Calculated properties

| formula | space group | method | result |
|---|---|---|---|
| Ta2PdSi2 | Immm, orthorhombic | r2SCAN | unit cell volume (10 atoms) 150.0 Å³ |
| BaPbRuSnO6 | I-4, tetragonal | PBE | unit cell volume (Z = 2) 275.7 Å³ |
| HfZrGe2O8 | I-4, tetragonal | PBEsol | unit cell volume 248.2 Å³; number of atoms in the cell 24 |
| V2In | I4/mmm, tetragonal | PET-OMat-S (machine-learned potential) | unit cell volume 97.51 Å³; number of atoms in the cell 6; volume per atom 16.25 Å³ |
| V3Ni2Si3 | Cmcm | PBE | unit cell volume (Z = 4) 405.1 Å³; volume per atom 12.66 Å³ |
| Na2CdPaSe4 | P2/m, monoclinic | r2SCAN+rVV10 | unit cell volume 201.5 Å³; number of atoms in the cell 8 |
| In2NSb | R3m | PBEsol | unit cell volume (hexagonal axes, Z = 3) 281.9 Å³ |
| Au3BiS4 | C2/m, monoclinic | r2SCAN | unit cell volume 347.0 Å³; number of atoms in the cell 16 |